At the r²SCAN level, Zr<sub>2</sub>Ti<sub>3</sub>Co<sub>2</sub> [C2/m] shows a L* of 80, an a* coordinate in CIELAB color space of 1, a b* of 0.00 and a chroma (C*<sub>ab</sub>) of 1.

According to PBEsol, BaCaAgAu<sub>2</sub> [I-4m2] has a lowest q = 0 optical phonon frequency ν<sub>opt</sub> (minus sign if imaginary) of 50.96 cm⁻¹, an ab-plane electron-phonon resistivity at 300 K of 22.98 uOhm cm, a ρ<sub>c</sub> (phonon-limited, 300 K) of 12.92 uOhm cm, a λ<sub>ep</sub> of 0.261 and an electron mean free path at 300 K of 11.82 nm.

At the r²SCAN level, ScMgPd4Sn2 [R-3m] shows a R at λ = 450 nm of 41 %, a R at λ = 550 nm of 46 %, a R at λ = 633 nm of 43 % and a R at λ = 650 nm of 42 %.

According to r²SCAN, CeCoSiH [P4/nmm] has a ΔE<sub>f</sub> of -0.69 eV/atom.

According to r²SCAN, CrZn<sub>12</sub> [I4/mmm] has a wavelength of the dip in R(λ) of 630 nm and a reflectance at the dip of 67 %.

According to r²SCAN, Ba2In2O5 [Ima2] (-1% biaxial strain in the (001) plane) (remark: without LO-TO splitting) has a highest phonon wavenumber at q = 0 (without LO–TO splitting) of 652 cm⁻¹.

According to r²SCAN, Nb<sub>4</sub>NiRh<sub>4</sub> [I4/mmm] has an absorption cross section per unit volume of a small sphere in water from 400 to 700 nm of 7.6 μm²/μm³ and an absorption cross section per unit volume of a small sphere in water from 700 to 1350 nm of 3.3 μm²/μm³.

At the r²SCAN level, Ru4Rh4Pt [I4/mmm] shows a B<sub>0</sub> of 302 GPa.